Computed values

Q: What does hybrid DFT (HSE06) give for Fr₃NaCd₂F₉ (P3̄m1, #164)?
A: The computed gap of one spin is 6.78 eV.

Q: What does r²SCAN+rVV10 with HSE06 band edges give for the point defect Se(As) in As₂SO₆ (P2₁2₁2, #18) (in the growth that favours it most)?
A: The formation energy with Fermi level at valence band top (charge +1) is -1.40 eV, the formation energy with Fermi level at valence band top (charge 0) is 1.14 eV, the formation energy with Fermi level at valence band top (charge -1) is 3.77 eV, the formation energy with Fermi level at valence band top (charge -2) is 7.91 eV and the formation energy with Fermi level at valence band top (charge -3) is 11.01 eV.

Q: What does DFT (r2SCAN) give for interstitial Ag in amorphous Ga2O3 (mean over sites, Fermi level at the valence band's top, against fcc Ag) (remark: the same calculation in HSE06 failed its lab check; a learned potential made the glass)?
A: The formation energy (charge +2) is -0.55 eV and the formation energy (charge +1) is -0.34 eV.

Q: What does DFT (PBEsol) give for Li₇Hf₁₄N₁₈ (C2/m, #12) (compare: mixture)?
A: The volume in PBEsol is 10.68 Å³ per atom and the formation energy in PBEsol is -1.624 eV per atom.

Q: What does DFT (r2SCAN) give for CsRbLiAlH₆ (P3m1, #156)?
A: The formation energy is -0.37 eV/atom.

Task: estimate the r²SCAN+rVV10 result for the orthorhombic TaB(001)/hexagonal MoTe₂(0001) interface (remark: this method failed a lab check: work of separation).
Answer: work of separation 1.23 J/m²

Q: What does r²SCAN with HSE06 band edges give for the point defect Cl(S) in paracostibite (CoSbS) (in the growth that favours it most) (remark: further charges may be stable)?
A: The formation energy with Fermi level in mid gap is 1.53 eV.

Task: estimate the DFT (r2SCAN) result for Cs₄RbPu₃O₁₂ (I4/mmm, #139).
Answer: electron density of states mass 1.4 m_e, effective density of conduction states at 300 K 4.3e+19 per cm³, distance to the next conduction band of its spin 0.29 eV, distance to the conduction bottom of the other spin 0.52 eV, hole mass 4.5 m_e and hole density of states mass 3.8 m_e

Task: estimate the MACE-MPA-0 (machine-learned potential) result for GaB₂As₃ (P3m1, #156) (on the lattice of GaB2P3).
Answer: lowest optical phonon at the zone centre (negative if imaginary) 65.30 cm⁻¹

Task: estimate the DFT (r2SCAN) result for Ni₂AgSi₄ (R3̄m, #166).
Answer: nearest neighbours (Ni–Si) 2.29 Å and nearest neighbours (Ni–Ag) 2.57 Å

Task: estimate the r²SCAN+rVV10 with dielectric-dependent hybrid r²SCAN band edges result for the tetragonal MgSiAs₂(001)/tetragonal CdGeAs₂(100) interface, coincidence cell 3 (remark: not checked against measurements).
Answer: valence offset (film less substrate) -0.48 eV and conduction offset (film less substrate) 1.04 eV

Task: estimate the r²SCAN+SOC result for electrons in BiAlO₃ (R3m, #160).
Answer: Seebeck coefficient at 900 K (doping 1e+18 per cm³) -616 μV/K, Seebeck coefficient at 900 K (doping 1e+19 per cm³) -418 μV/K, Seebeck coefficient at 900 K (doping 1e+20 per cm³) -226 μV/K and Seebeck coefficient at 900 K (doping 1e+21 per cm³) -79 μV/K

Q: What does PET-OMAD-S (machine-learned potential) give for KLaSe₂ (P3̄m1, #164)?
A: The shear modulus (Hill average) is 14.28 GPa, the Young's modulus (Hill average) is 36.81 GPa, the elastic constant C11 is 48.40 GPa, the elastic constant C12 is 23.38 GPa, the elastic constant C13 is 14.74 GPa and the elastic constant C33 is 59.24 GPa.

Q: What does DFT (r2SCAN) give for RuGa₂ (Fddd, #70) (at 300 K)?
A: The lattice thermal conductivity within one 100 nm grain (a) is 4.7 W/(m K), the lattice thermal conductivity within one 100 nm grain (b) is 4.0 W/(m K) and the lattice thermal conductivity within one 100 nm grain (c) is 7.2 W/(m K).

Q: What does r²SCAN+U give for Li2FeBr4 (Cmmm)?
A: The mean phonon frequency (Li) is 206 cm-1, the mean phonon frequency (Fe) is 145 cm-1 and the mean phonon frequency (Br) is 101 cm-1.

Q: What does r²SCAN with HSE06 band edges give for the point defect v(O) in Bi₂Si₃O₉ (P6₃/m, #176) (site 6h at 0.06 0.81 0.25) (remark: further charges may be stable)?
A: The emission width at 300 K (electron capture at charge +2) is 0.75 eV.